First-principles data

ordered Hg0.5Zn0.5Se0.75Te0.25 [Pm, #6] (in the Cd2Zn2Se3Te lattice) was studied in PBEsol, where its frequency of the lowest Γ-point optical mode (negative values denote imaginary frequencies) equals 15.44 cm⁻¹.

Cu2Ag [P4/nmm] was studied in HSE06, where its frequency of the lowest Γ-point optical mode (negative values denote imaginary frequencies) equals 53.80 cm⁻¹.

Within MACE-MPA-0 (machine-learned potential), AgTi4Zn [P4/mmm, #123] (remark: doubtful: it relaxed to a cell whose proportions differ from the given one's by over 8%) is found to have a frequency of the lowest Γ-point optical mode (negative values denote imaginary frequencies) of 78.81 cm⁻¹.

CrCu5 [Cmmm, #65] was studied in PBEsol (remark: not the ground state), where its frequency of the lowest Γ-point optical mode (negative values denote imaginary frequencies) equals 158.4 cm⁻¹.

CdGeO6Zn3 [R3m, #160] (in the CdZn3SnO6 lattice) was studied in SevenNet-0+D3(BJ) (machine-learned potential), where its frequency of the lowest Γ-point optical mode (negative values denote imaginary frequencies) equals 43.22 cm⁻¹.

Within r2SCAN+D3(BJ), FHO [P212121, #19] (under 1 GPa pressure) is found to have a frequency of the lowest Γ-point optical mode (negative values denote imaginary frequencies) of 90.26 cm⁻¹.

LaCoIn5 [P4/mmm] was studied in LDA, where its frequency of the lowest Γ-point optical mode (negative values denote imaginary frequencies) equals 64.07 cm⁻¹.

GaMnPd2 [Fm-3m, #225] was studied in HSE06, where its frequency of the lowest Γ-point optical mode (negative values denote imaginary frequencies) equals 115.1 cm⁻¹.